At the DFT (PBEsol) level, YCoAl2 (Cmcm) (at the lattice parameters of YPdAl2) shows an electron-phonon coupling constant λ of 0.444 and a mean free path l_e of conduction electrons at 300 K of 3.537 nm.
At the DFT (PBEsol) level, PtPdGeSi (Pmn2_1) (at the lattice parameters of PtNiGeSi) shows an electron-phonon coupling constant λ of 0.274 and a mean free path l_e of conduction electrons at 300 K of 11.83 nm.